Calculated properties

| Crystal | Space group | Case | Theory | Remark | Result | measured |
|---|---|---|---|---|---|---|
| zinc blende BP | F4̄3m, No. 216 | - | r²SCAN | - | square root of the per-axis mean-square displacement (MSD) of B at 298 K 0.060 Å; square root of the per-axis mean-square displacement (MSD) of P at 298 K 0.052 Å | - |
| Y2LuScO6 | P-6m2 | (11-20) surface, 5.4 Å film | r²SCAN+D3(BJ)-ATM | - | CBM depth below vacuum 1.54 eV | - |
| La₂RhIrGa₄ | Amm2, No. 38 | - | r²SCAN | - | Fermi-level density of states g(EF) in the presence of SOC 0.60 per eV per atom | - |
| ordered ZrTe₀.₅S₁.₅ | C2/m, No. 12 | - | HSE06 + spin-orbit coupling | - | intrinsic conductivity normalised by the relaxation time τ at 300 K 0.0027 ×10¹⁸ per Ω m s; intrinsic conductivity normalised by the relaxation time τ at 600 K 0.30 ×10¹⁸ per Ω m s; intrinsic conductivity normalised by the relaxation time τ at 900 K 1.8 ×10¹⁸ per Ω m s | - |
| FrMnCl₃ | P6₃/mmc, No. 194 | - | r²SCAN+U+rVV10 | - | principal component of the electric field gradient at the francium site 7.34 ×10²¹ V/m²; EFG asymmetry parameter η at the Fr site 0.00; principal component of the electric field gradient at the manganese site -0.46 ×10²¹ V/m²; EFG asymmetry parameter η at the Mn site 0.00; Mn quadrupolar coupling constant CQ (absolute value) 3.67 MHz; highest ν_NQR(Mn) 1.10 MHz | - |
| ordered In₀.₁₂₅Ga₀.₈₇₅As | F4̄3m, No. 216 | (311) surface | r²SCAN | - | surface energy per unit area 0.84 J m⁻² | - |
| amorphous Ti-La-Zr-O (cation ratio Ti:La:Zr = 85:10:5) | - | - | r²SCAN+rVV10 | a learned potential made the glass | material density 4.37 g/cm³ | - |
| cubic CdS(110)/InGaAs₂(100) [zincblende (110)] heterostructure, lattice match 3 | - | - | r²SCAN+rVV10 with dielectric-dependent hybrid r²SCAN band edges | this method missed its lab check | valence band offset (film relative to the substrate) -1.79 eV; conduction band offset (film relative to the substrate) 0.22 eV | - |
| La2Zr2O7 | Fd-3m | - | r²SCAN0 | - | isotropic modulus of rigidity 95.7 GPa; tensile modulus (isotropic) 244 GPa; Poisson's ratio of a randomly oriented polycrystal 0.273; elastic stiffness coefficient c11 298 GPa; elastic stiffness coefficient c12 120 GPa; elastic stiffness coefficient c13 120 GPa | shear modulus = 94.2 GPa (pyrochlore, ceramic, 298 K, fully dense value, ultrasonic pulse-echo), Young's modulus = 238.8 GPa (pyrochlore, ceramic, 298 K, fully dense value, ultrasonic pulse-echo), Poisson's ratio = 0.28 |
| Sr₂AgSb | Amm2, No. 38 | - | r²SCAN+rVV10 | - | interband imaginary permittivity ε″ at 3 eV 11; interband imaginary permittivity ε″ at 5 eV 5.5 | - |
| V₄CrRu₃ | Pmmm, No. 47 | - | r²SCAN | - | principal component of the electric field gradient at the chromium site -2.21 ×10²¹ V/m²; EFG asymmetry parameter η at the Cr site 0.02; Cr quadrupolar coupling constant CQ (absolute value) 8.01 MHz; highest ν_NQR(Cr) 4.01 MHz | - |
| BaSi₆ON₈ | Imm2, No. 44 | antisite O on the N sublattice (O_N), site 4c at 0.23 0 0.44 | HSE06 | - | (+1/−1) transition level above the valence band 4.68 eV; (+1/−1) transition level below the conduction band 0.94 eV | - |
| CaO₂H₂(0001)/ZnGa₂O₄(111) heterostructure | - | - | r²SCAN+rVV10 with HSE06 band edges | - | valence band offset (film relative to the substrate) -0.865 eV; conduction band offset (film relative to the substrate) 0.859 eV | - |
| Ag₂HgGeTe₃Se | Cm, No. 8 | holes | HSE06 + spin-orbit coupling | - | maximum S²σ/τ at 300 K for abs(S) ≥ 100 μV/K 3.2 ×10¹⁰ W/(m K² s); maximum S²σ/τ at 600 K for abs(S) ≥ 100 μV/K 18 ×10¹⁰ W/(m K² s) | - |
| OsIrSiP₇ | P1, No. 1 | - | r²SCAN | - | formation energy per atom -0.52 eV per atom | - |
| a-Ti₀.₉Si₀.₁O₂/Si₃Ge | - | - | r²SCAN with hybrid band edges | a learned potential made the glass; this method failed its lab check | valence band offset (semiconductor relative to the insulator) 3.626 eV | - |
| KNaLaTaO₅ | P4/nmm, No. 129 | at 300 K | r²SCAN | - | frequency at 50% cumulative lattice thermal conductivity for 100 nm grains 62 cm-1; frequency at 90% cumulative lattice thermal conductivity for 100 nm grains 364 cm-1 | - |
| In on the shared Ge/Si sublattice at the interface of NiSi₀.₅Ge₀.₅(010) with Si₀.₅Ge₀.₅(001) | - | 1.62×10¹⁴ per cm² | HSE06 | an idealized interface; the same calculation in r2SCAN failed its lab check | electron Schottky barrier height 0.78 eV; hole barrier height 0.14 eV | - |
| BiS₂ | P2₁, No. 4 | - | r²SCAN | - | nb 3.386; refractive index with the optical electric field parallel to the z axis 3.402; refractive index for light polarized along the a axis 3.625 | - |
| Sr₄InO₅ | I4, No. 79 | - | r²SCAN | - | In quadrupolar coupling constant CQ (absolute value) 190 MHz; highest ν_NQR(In) 31.6 MHz | - |
| TlMnTiCl₆ | Cc, No. 9 | - | r²SCAN+U+rVV10 | - | principal component of the electric field gradient at the titanium site 8.85 ×10²¹ V/m²; EFG asymmetry parameter η at the Ti site 0.34; Ti quadrupolar coupling constant CQ (absolute value) 52.9 MHz; highest ν_NQR(Ti) 11.2 MHz | - |
| LaAu₆Si₂ | P4/mmm, No. 123 | +1.6% biaxial strain in the (001) plane | PBEsol | - | density of electronic states g(E) within roughly 0.2 eV on either side of the Fermi level 0.377 states/eV per atom; average in-plane stress (tensile positive) 0.510 GPa | - |
| Ca₃AuAl₃Si₂ | P6̄2m, No. 189 | on the lattice of Ca3NiAl3Si2 | HSE06 | - | density of electronic states g(E) within roughly 0.2 eV on either side of the Fermi level 0.120 states/eV per atom | - |
| Sr₂AuAsO₆ | C2/m, No. 12 | -0.75% biaxial strain in the (010) plane | HSE06 | - | calculated bandgap 3.27 eV | - |
| α-SrCN₂ | Pnma, No. 62 | O atom occupying a N lattice site (O_N), site 4c at 0.42 0.25 0.32 | r²SCAN with HSE06 band edges | - | number of unpaired electrons (q = +1) 0.00; number of unpaired electrons (q = 0) 1; number of unpaired electrons (q = -1) 0.00 | - |
| L12 WCo₃ | - | - | r²SCAN + spin-orbit coupling | - | orbital magnetic moment of tungsten with spins along the a axis 0.006 μ_B; orbital magnetic moment of cobalt with spins along the a axis 0.015 μ_B | - |
| CaCuMgSi2 | I-4m2 | - | r²SCAN | - | lowest q = 0 optical phonon frequency ν_opt (minus sign if imaginary) 130.6 cm-1 | - |
| SrPbSn₂O₆ | R3, No. 146 | +1.6% uniaxial strain along [0001] | DD-r²SCANH+SOC | - | calculated min. direct gap 4.670 eV | - |
| SrLa₄In₅ | P4/mmm, No. 123 | - | r²SCAN | - | real part of the relative permittivity at 633 nm -4.9; ε2 at 633 nm 22 | - |
| HfSiO₄(110) contacted by YP(100) | - | - | r²SCAN+rVV10 with HSE06 band edges | this method failed a lab check: a barrier's change between two metals on one substrate | electron barrier height 2.29 eV; hole barrier height 5.00 eV | - |
| C₁₀H₁₂F₈ | P2₁/c, No. 14 | - | r²SCAN+rVV10 shifted to the HSE06 gap | - | long-wavelength refractive index 1.52; optical dielectric constant 2.30; optical constant n at 589 nm 1.52; double refraction at long wavelengths 0.023; optical anisotropy Δn (589 nm) 0.024; Abbe number 93 | - |
| Cs₄KLiGa₂F₁₂ | R3̄m, No. 166 | - | r²SCAN | - | electron effective mass 0.50 m0 | - |